First-principles data

| compound | space group | system | method | remark | result | lab value |
|---|---|---|---|---|---|---|
| Ga<sub>4</sub>N<sub>2</sub>PAs | P3m1, #156 | - | DFT (PBEsol) | - | softest optical mode frequency at q = 0 (negative if unstable) 51.31 cm^-1 | - |
| Mg<sub>2</sub>Pt<sub>3</sub>Au<sub>3</sub> | Pmmm, #47 | - | r2SCAN meta-GGA | - | N_5d(E<sub>F</sub>) of Pt in states/(eV·Pt atom) 0.34; N_5d(E<sub>F</sub>) of Au in states/(eV·Au atom) 0.071 | - |
| hcp silver | P6<sub>3</sub>/mmc, #194 | +2.25% [0001]/[11-20] shear strain | HSE12s | - | calculated energy band gap 0.00 eV | unstrained Ag (phase not stated): band gap = 0 eV (a metal, no gap) |
| LaMn<sub>2</sub>Si<sub>2</sub> | I4/mmm, #139 | - | r2SCAN meta-GGA | doubtful | softest optical mode frequency at q = 0 (negative if unstable) 151.1 cm^-1 | - |
| Ba2LaRuO6 | R-3, rhombohedral | +3% uniaxial strain along [0001] | HSE06 hybrid DFT | - | net spin moment 0.30 μB/atom | - |
| Fe<sub>2</sub>NiB | Pnma, #62 | (121)-oriented surface | r2SCAN meta-GGA | - | workfunction 4.55 eV | - |
| K<sub>3</sub>Rh(C<sub>2</sub>O<sub>4</sub>)<sub>2</sub>Cl<sub>2</sub>·4H<sub>2</sub>O | C2/m, #12 | - | r2SCAN shifted to the HSE06 gap | - | direct optical absorption onset E<sub>onset</sub> at 1 μm⁻¹ 4.81 eV; calculated energy difference ΔE (absorption onset minus band gap) 0.89 eV; direct optical absorption onset E<sub>onset</sub> at 10 μm⁻¹ 4.87 eV; direct absorption coefficient at 589 nm 0.00 per μm; theoretical maximum power conversion efficiency of a 0.5 μm thick solar cell from direct absorption 0.0 % | - |
| InScGe<sub>2</sub>O<sub>7</sub> | C2, #5 | - | MACE-MPA-0+D3(BJ) (machine-learned potential) | - | atomic volume 12.9 Å3/atom | - |
| CuIn<sub>3</sub>P<sub>2</sub>Te<sub>2</sub> | P-4m2, #115 | - | r2SCAN+rVV10 | - | largest principal value of the r2SCAN BTE lattice thermal conductivity tensor at room temperature 12.46 W m-1 K-1 | - |
| ZrSiS<sub>4</sub> | I4<sub>1</sub>/amd, #141 | - | r2SCAN meta-GGA | - | atomic volume 21.2 Å3/atom | - |
| Ba<sub>2</sub>YHO<sub>3</sub> | P4/nmm, #129 | - | r2SCAN with spin–orbit coupling | - | spin-splitting energy ΔE (VB) 0.00 meV; valence-band linear Rashba/Dresselhaus spin-splitting coefficient 0.00 eV Å; conduction-band spin splitting 0.00 meV; linear spin-splitting coefficient of the conduction band 0.00 eV Å | - |
| Ba<sub>2</sub>Zn<sub>2</sub>PSbF<sub>2</sub> | P4mm, #99 | - | vdW-DF-cx | doubtful | softest optical mode frequency at q = 0 (negative if unstable) 29.08 cm^-1 | - |